Calculated properties

Calculations on CrFeBe4 [F-43m] (non-spin-polarized) with r²SCAN yield an average volume per atom of 8.4 A^3/atom.

With GGA-PBE, we obtain for RbCaBi [P4/nmm] a net magnetic moment μ of 0.00 μB per atom.

Calculations on AlInN2 [R-3m] with GGA-PBEsol (remark: doubtful) yield a hole conductivity effective mass (directional harmonic mean) of 0.699 m0.

With GGA-PBE, we obtain for ordered Cs0.25Na0.75F [Pm-3m] a ⟨ε∞⟩ of 2.036, a direction-averaged n(0) of 1.427 and a signed birefringence (nε − nω) of 0.000.